Computed values

r2SCAN predicts that Pd3PtSb2 (palladium platinum antimonide) (Cmc21, No. 36) has a resistivity times mean free path along worst axis of 32.5 ×10⁻¹⁶ Ω m².
r2SCAN gives ZnAu3 [R1] a resistivity times mean free path along worst axis of 21.6 ×10⁻¹⁶ Ω m².